{"formula": "(100) orthorhombic Re2RuOs2 surface", "sg": "No. 40", "xc": "PET-MAD, on structures that it relaxed and DFT didn't", "remark": "on (100), nearest to Os and Re", "MLIP energy of adjacent coadsorbed N2 fragments (MLIP-relaxed structures) [eV]": -2.55}